{"compound": "Mn3Pt12Cu", "space_group": "P4/mmm", "method": "HSE06 hybrid DFT", "remark": "another spin order may be lower", "magnetic moment [μB per formula unit]": 15.31}
{"compound": "CoIn2Ni2", "space_group": "I4mm", "method": "r2SCAN meta-GGA", "remark": "another spin order may be lower", "magnetic moment [μB per formula unit]": 1.93}
{"compound": "SrV4O9", "space_group": "P4/n", "method": "r2SCAN+U", "remark": "the magnetic order is undecided", "magnetic moment [μB per formula unit]": 0.00}
{"compound": "CrZrCN", "space_group": "R3m", "method": "HSE12s", "remark": "not the ground state", "magnetic moment [μB per formula unit]": 2.90}
{"compound": "KSrCl3", "space_group": "Pnma", "method": "r2SCAN meta-GGA", "magnetic moment [μB per formula unit]": 0.00}
{"compound": "HfVPb3S10", "space_group": "P3m1", "method": "HLE17", "remark": "another spin order may be lower", "magnetic moment [μB per formula unit]": 1.00}
{"compound": "BiVAl2O6", "space_group": "R3", "method": "HSE06 hybrid DFT", "remark": "another spin order may be lower", "magnetic moment [μB per formula unit]": 2.0}
{"compound": "Ni2Sc2Te5", "space_group": "P2_1/m", "method": "r2SCAN+rVV10", "magnetic moment [μB per formula unit]": 0.00}
{"compound": "Rb2Li4O3", "space_group": "I4/mmm", "method": "optB86b-vdW", "magnetic moment [μB per formula unit]": 0.00}
{"compound": "SiO2", "space_group": "I-42d", "method": "r2SCAN+D4", "magnetic moment [μB per formula unit]": 0.00}
{"compound": "VSnHfSe6", "space_group": "P3m1", "method": "DFT-LDA", "remark": "another spin order may be lower", "magnetic moment [μB per formula unit]": 1.10}
{"compound": "rucklidgeite (PbBi2Te4)", "method": "r2SCAN+rVV10", "magnetic moment [μB per formula unit]": 0.00}
{"compound": "NaZn2InSe4", "space_group": "I-42m", "method": "r2SCAN meta-GGA", "magnetic moment [μB per formula unit]": 0.00}
{"compound": "Cs2MnF4", "space_group": "Fmmm", "method": "HSE06 hybrid DFT", "magnetic moment [μB per formula unit]": 0.00}
{"compound": "Zr5Sb3I", "space_group": "P6_3/mcm", "method": "r2SCAN+rVV10", "magnetic moment [μB per formula unit]": 0.00}
{"compound": "Ta4Bi", "space_group": "I4/mmm", "method": "r2SCAN+rVV10", "magnetic moment [μB per formula unit]": 0.00}